Task: estimate the r²SCAN result for tetragonal Ti2TaRh (P4/mmm, No. 123).
Answer: EFG V_zz (Ti) 0.22 ×10²¹ V/m², η of the EFG at Ti 0.00, magnitude of the Ti quadrupole coupling constant 1.30 MHz, Ti NQR frequency ν_NQR (highest line) 0.280 MHz, EFG V_zz (Ta) 24.2 ×10²¹ V/m² and η of the EFG at Ta 0.00

Task: estimate the HSE06 result for chondrodite Mg5Si2O8F2.
Answer: theoretical E_g^dir 7.02 eV

Q: What does r²SCAN give for Ba2Pd8As (Amm2)?
A: The bulk modulus K is 102 GPa.

Task: estimate the r²SCAN result for orthorhombic EuPdSn (Pnma, No. 62).
Answer: elastic shear modulus 25.9 GPa, Young's modulus 69.4 GPa, Poisson's ratio σ 0.34, calculated density 8.81 g/cc, modulus of hydrostatic compression 72.6 GPa and Ranganathan–Ostoja-Starzewski anisotropy index 0.36